Calculated properties

## triclinic K4PuO4 (space group P-1)
r²SCAN+rVV10 results
E_hull: 26 meV per atom
atomisation energy per atom: 4.20 eV atom⁻¹
density: 3.49 g/cm^3

## LaRhF6 (space group Fm-3m)
r²SCAN results
E_hull: 105 meV per atom
atomisation energy per atom: 4.89 eV atom⁻¹
density: 3.73 g/cm^3